DFT results

With DFT-r2SCAN, we obtain for SrYGa4 in I-4m2 an energy above hull of 67 meV/atom, a cohesive energy of 3.50 eV/atom, a states at Fermi level of 0.51 per eV per atom, an unenhanced Sommerfeld coefficient of 7.20 mJ/(mol K²) and a density of 5.54 g/cm³. With r²SCAN+U, we obtain for Cs2ZnV3F12 in R-3m, no. 166 an energy above hull of 4 meV/atom, a states at Fermi level of 0.26 per eV per atom, an unenhanced Sommerfeld coefficient of 11.2 mJ/(mol K²) and a density of 4.13 g/cm³. With DFT-r2SCAN, we obtain for Hf2RhAu in C2/m, no. 12 an energy above hull of 0.0 meV/atom, a cohesive energy of 6.17 eV/atom, a states at Fermi level of 0.51 per eV per atom, an unenhanced Sommerfeld coefficient of 4.84 mJ/(mol K²), a density of 14.51 g/cm³ and a formation energy with spin-orbit coupling of -0.796 eV/atom. With DFT-r2SCAN, we obtain for Y2Fe14Ga3C2 in C2/m, no. 12 an energy above hull of 88 meV/atom, a cohesive energy of 4.74 eV/atom, a states at Fermi level of 0.51 per eV per atom, an unenhanced Sommerfeld coefficient of 25.4 mJ/(mol K²) and a density of 7.17 g/cm³. Calculations on AlB2-type UB2 with DFT-r2SCAN yield an energy above hull of 0.0 meV/atom, a cohesive energy of 6.55 eV/atom, a states at Fermi level of 0.66 per eV per atom, an unenhanced Sommerfeld coefficient of 4.65 mJ/(mol K²), a density of 12.9 g/cm³ and a formation energy with spin-orbit coupling of -0.626 eV/atom. As measured, it has a cohesive energy of 430.3 kcal/mol (derived from the formation enthalpy), a Sommerfeld coefficient of 9.39 mJ/(mol K²), a density of 12.7 g/cm³ (hexagonal) and a formation enthalpy of -39.3 kcal/mol (298 K). With DFT-r2SCAN, we obtain for Nb12PtSn3 in Pmmm an energy above hull of 10 meV/atom, a cohesive energy of 6.06 eV/atom, a states at Fermi level of 1.06 per eV per atom, an unenhanced Sommerfeld coefficient of 39.8 mJ/(mol K²), a density of 9.46 g/cm³ and a formation energy with spin-orbit coupling of -0.278 eV/atom. With DFT-r2SCAN, we obtain for Y6NiS4 in Cmcm an energy above hull of 6 meV/atom, a cohesive energy of 5.48 eV/atom, a states at Fermi level of 0.46 per eV per atom, an unenhanced Sommerfeld coefficient of 11.9 mJ/(mol K²) and a density of 4.84 g/cm³. Calculations on Ag2CuS2 in Immm, no. 71 with DFT-r2SCAN yield an energy above hull of 81 meV/atom, a cohesive energy of 3.22 eV/atom, a states at Fermi level of 0.35 per eV per atom, an unenhanced Sommerfeld coefficient of 4.15 mJ/(mol K²) and a density of 5.73 g/cm³. Calculations on MgFeSb in P4/nmm, no. 129 with DFT-r2SCAN yield an energy above hull of 122 meV/atom, a cohesive energy of 3.14 eV/atom, a states at Fermi level of 0.10 per eV per atom, an unenhanced Sommerfeld coefficient of 0.69 mJ/(mol K²), a density of 5.76 g/cm³ and a formation energy with spin-orbit coupling of -0.164 eV/atom. Calculations on Sr3In2Ga2 in C2/m, no. 12 with DFT-r2SCAN yield an energy above hull of 18 meV/atom, a cohesive energy of 2.83 eV/atom, a states at Fermi level of 0.36 per eV per atom, an unenhanced Sommerfeld coefficient of 5.95 mJ/(mol K²) and a density of 4.82 g/cm³. Calculations on Mg2AgZnGa in P2_1/m, no. 11 with DFT-r2SCAN yield an energy above hull of 59 meV/atom, a cohesive energy of 2.24 eV/atom, a states at Fermi level of 0.26 per eV per atom, an unenhanced Sommerfeld coefficient of 3.05 mJ/(mol K²) and a density of 5.36 g/cm³. With DFT-r2SCAN, we obtain for BiNbSe in C2/m an energy above hull of 81 meV/atom, a cohesive energy of 4.28 eV/atom, a states at Fermi level of 0.35 per eV per atom, an unenhanced Sommerfeld coefficient of 2.46 mJ/(mol K²), a density of 8.76 g/cm³ and a formation energy with spin-orbit coupling of -0.525 eV/atom. Calculations on Ba2Sr3Ca6 in Immm, no. 71 with DFT-r2SCAN yield an energy above hull of 63 meV/atom, a cohesive energy of 1.94 eV/atom, a states at Fermi level of 0.91 per eV per atom, an unenhanced Sommerfeld coefficient of 23.4 mJ/(mol K²) and a density of 2.28 g/cm³. Calculations on SrAuIn5 in P4/mmm, no. 123 with DFT-r2SCAN yield an energy above hull of 74 meV/atom, a cohesive energy of 2.80 eV/atom, a states at Fermi level of 0.42 per eV per atom, an unenhanced Sommerfeld coefficient of 6.93 mJ/(mol K²), a density of 7.82 g/cm³ and a formation energy with spin-orbit coupling of -0.354 eV/atom. Calculations on MgIn4Sn5 in P4/mmm with DFT-r2SCAN yield an energy above hull of 135 meV/atom, a cohesive energy of 2.66 eV/atom, a states at Fermi level of 0.48 per eV per atom, an unenhanced Sommerfeld coefficient of 11.3 mJ/(mol K²), a density of 6.81 g/cm³ and a formation energy with spin-orbit coupling of 0.098 eV/atom. With DFT-r2SCAN, we obtain for LaCo3 in Pmmn, no. 59 an energy above hull of 11 meV/atom, a cohesive energy of 4.55 eV/atom, a states at Fermi level of 0.57 per eV per atom, an unenhanced Sommerfeld coefficient of 5.40 mJ/(mol K²) and a density of 7.27 g/cm³. Calculations on CrFe2 in P-3m1, no. 164 with DFT-r2SCAN yield an energy above hull of 190 meV/atom, a cohesive energy of 4.08 eV/atom, a states at Fermi level of 0.81 per eV per atom, an unenhanced Sommerfeld coefficient of 5.73 mJ/(mol K²) and a density of 7.91 g/cm³. Calculations on Mn3Rh5B2 in P4/mbm, no. 127 with DFT-r2SCAN yield an energy above hull of 0.0 meV/atom, a cohesive energy of 5.42 eV/atom, a states at Fermi level of 0.40 per eV per atom, an unenhanced Sommerfeld coefficient of 9.5 mJ/(mol K²) and a density of 9.21 g/cm³. Calculations on YAu6Al in C2/m, no. 12 with DFT-r2SCAN yield an energy above hull of 58 meV/atom, a cohesive energy of 3.99 eV/atom, a states at Fermi level of 0.29 per eV per atom, an unenhanced Sommerfeld coefficient of 5.44 mJ/(mol K²), a density of 14.72 g/cm³ and a formation energy with spin-orbit coupling of -0.466 eV/atom. With DFT-r2SCAN, we obtain for Y2Rh3Sb in P63/mmc an energy above hull of 36 meV/atom, a cohesive energy of 5.43 eV/atom, a states at Fermi level of 0.45 per eV per atom, an unenhanced Sommerfeld coefficient of 6.36 mJ/(mol K²), a density of 8.93 g/cm³ and a formation energy with spin-orbit coupling of -0.905 eV/atom. With DFT-r2SCAN, we obtain for Co3InSn5 in C2/m, no. 12 an energy above hull of 80 meV/atom, a cohesive energy of 3.57 eV/atom, a states at Fermi level of 0.15 per eV per atom, an unenhanced Sommerfeld coefficient of 3.24 mJ/(mol K²), a density of 7.57 g/cm³ and a formation energy with spin-orbit coupling of 0.079 eV/atom. Calculations on SrMg11 in I41/amd with DFT-r2SCAN yield an energy above hull of 11 meV/atom, a cohesive energy of 1.75 eV/atom, a states at Fermi level of 0.32 per eV per atom, an unenhanced Sommerfeld coefficient of 8.9 mJ/(mol K²) and a density of 1.93 g/cm³. With DFT-r2SCAN, we obtain for MnCo3Al4 in P4/mmm an energy above hull of 12 meV/atom, a cohesive energy of 4.44 eV/atom, a states at Fermi level of 0.32 per eV per atom, an unenhanced Sommerfeld coefficient of 6.08 mJ/(mol K²) and a density of 5.94 g/cm³. With r²SCAN+U, we obtain for CaLaFe2O6 in Pmn2_1, no. 31 an energy above hull of 8 meV/atom, a states at Fermi level of 0.12 per eV per atom, an unenhanced Sommerfeld coefficient of 2.9 mJ/(mol K²) and a density of 5.58 g/cm³. With DFT-r2SCAN, we obtain for Ba2MgOsO6 in Fm-3m, no. 225 an energy above hull of 0.0 meV/atom, a cohesive energy of 5.56 eV/atom, a states at Fermi level of 0.47 per eV per atom, an unenhanced Sommerfeld coefficient of 11.2 mJ/(mol K²), a density of 7.38 g/cm³ and a formation energy with spin-orbit coupling of -2.464 eV/atom. With DFT-r2SCAN, we obtain for PaPtCuSi2 in I-4m2, no. 119 an energy above hull of 0.0 meV/atom, a cohesive energy of 5.82 eV/atom, a states at Fermi level of 0.56 per eV per atom, an unenhanced Sommerfeld coefficient of 6.60 mJ/(mol K²), a density of 11.09 g/cm³ and a formation energy with spin-orbit coupling of -0.769 eV/atom. With DFT-r2SCAN, we obtain for Ag14ZnAl in Amm2, no. 38 an energy above hull of 21 meV/atom, a cohesive energy of 2.83 eV/atom, a states at Fermi level of 0.32 per eV per atom, an unenhanced Sommerfeld coefficient of 12.0 mJ/(mol K²) and a density of 9.81 g/cm³. With r²SCAN+rVV10, we obtain for RbP in Pnma, no. 62 an energy above hull of 89 meV/atom, a cohesive energy of 2.64 eV/atom, a states at Fermi level of 0.30 per eV per atom, an unenhanced Sommerfeld coefficient of 1.40 mJ/(mol K²) and a density of 3.25 g/cm³. With DFT-r2SCAN, we obtain for Cu2C3S3 in P-1, no. 2 an energy above hull of 177 meV/atom, a cohesive energy of 4.91 eV/atom, a states at Fermi level of 0.14 per eV per atom, an unenhanced Sommerfeld coefficient of 2.56 mJ/(mol K²) and a density of 3.65 g/cm³. With DFT-r2SCAN, we obtain for Ca2Rh3ZnGe4 in P-4m2, no. 115 an energy above hull of 114 meV/atom, a cohesive energy of 4.38 eV/atom, a states at Fermi level of 0.57 per eV per atom, an unenhanced Sommerfeld coefficient of 13.5 mJ/(mol K²) and a density of 6.83 g/cm³. With DFT-r2SCAN, we obtain for Ca2Cu4AlGe3 in P-4m2, no. 115 an energy above hull of 43 meV/atom, a cohesive energy of 3.89 eV/atom, a states at Fermi level of 0.36 per eV per atom, an unenhanced Sommerfeld coefficient of 8.4 mJ/(mol K²) and a density of 5.62 g/cm³. Calculations on Ba2LaTeO6 in C2/m with DFT-r2SCAN yield an energy above hull of 136 meV/atom, a cohesive energy of 5.31 eV/atom, a states at Fermi level of 0.26 per eV per atom, an unenhanced Sommerfeld coefficient of 6.1 mJ/(mol K²), a density of 6.33 g/cm³ and a formation energy with spin-orbit coupling of -2.567 eV/atom.